DFT results

a-Y2O3, point defect Cl(i), mean over sites by hybrid DFT (HSE06) (remark: this method missed its lab check; a learned potential made the glass; only 3 of 6 sites gave a value) => unrelaxed charge transition level from E_VBM, 0 → -1 in the 0 geometry 2.92 eV, vertical charge transition level below the CBM, charge 0 to -1 2.34 eV
a-La2O3, point defect Ni(La), mean over sites by hybrid DFT (HSE06) (remark: this method missed its lab check; a learned potential made the glass) => unrelaxed charge transition level from E_VBM, +1 → 0 in the +1 geometry 2.64 eV, vertical charge transition level below the CBM, charge +1 to 0 2.11 eV, unrelaxed charge transition level from E_VBM, 0 → -1 in the 0 geometry 2.86 eV, vertical charge transition level below the CBM, charge 0 to -1 1.88 eV, unrelaxed charge transition level from E_VBM, -1 → 0 in the -1 geometry 0.28 eV, vertical charge transition level below the CBM, charge -1 to 0 4.49 eV
amorphous ZrO2, Pd on Zr's site, mean over sites by hybrid DFT (HSE06) (remark: this method missed its lab check; a learned potential made the glass) => unrelaxed charge transition level from E_VBM, +1 → 0 in the +1 geometry 2.48 eV, vertical charge transition level below the CBM, charge +1 to 0 2.73 eV, unrelaxed charge transition level from E_VBM, 0 → -1 in the 0 geometry 3.35 eV, vertical charge transition level below the CBM, charge 0 to -1 1.86 eV, unrelaxed charge transition level from E_VBM, -1 → 0 in the -1 geometry 0.50 eV, vertical charge transition level below the CBM, charge -1 to 0 4.71 eV
a-HfSiO4, point defect As(Hf), mean over sites by hybrid DFT (HSE06) (remark: this method missed its lab check; a learned potential made the glass) => unrelaxed charge transition level from E_VBM, +1 → 0 in the +1 geometry 5.18 eV, vertical charge transition level below the CBM, charge +1 to 0 0.78 eV, unrelaxed charge transition level from E_VBM, 0 → +1 in the 0 geometry 0.36 eV, vertical charge transition level below the CBM, charge 0 to +1 5.58 eV, unrelaxed charge transition level from E_VBM, 0 → -1 in the 0 geometry 3.71 eV, vertical charge transition level below the CBM, charge 0 to -1 2.23 eV
a-ZnSnO3, point defect Li(Zn), mean over sites by hybrid DFT (HSE06) (remark: this method missed its lab check; a learned potential made the glass) => unrelaxed charge transition level from E_VBM, 0 → -1 in the 0 geometry 2.06 eV, vertical charge transition level below the CBM, charge 0 to -1 0.46 eV
a-InGaZnO4, point defect N(O), mean over sites by hybrid DFT (HSE06) (remark: this method missed its lab check; a learned potential made the glass; only 3 of 6 sites gave a value) => unrelaxed charge transition level from E_VBM, 0 → +1 in the 0 geometry 0.14 eV, vertical charge transition level below the CBM, charge 0 to +1 2.63 eV
amorphous Nb2O5, Ru on Nb's site, mean over sites by hybrid DFT (HSE06) (remark: this method missed its lab check; a learned potential made the glass; only 3 of 6 sites gave a value) => unrelaxed charge transition level from E_VBM, -2 → -3 in the -2 geometry 4.39 eV, vertical charge transition level below the CBM, charge -2 to -3 -0.06 eV